First-principles data

NbFeB4 (P6/mmm) by DFT (r2SCAN) => volume of the conventional unit cell 50.34 Å³, number of atoms in the cell 6
Ta8SbS (P4mm) by DFT (r2SCAN) => volume of the conventional unit cell (Z = 1) 183.5 Å³
Ga2Al2P3As (P3m1) by DFT (PBEsol) => volume of the conventional unit cell 167.0 Å³, number of formula units Z 1, volume per atom 20.87 Å³
In2AlAsSb2 (P3m1) by PET-MAD-S 1.6 (machine-learned potential) => volume of the conventional unit cell 184.3 Å³, number of formula units Z 1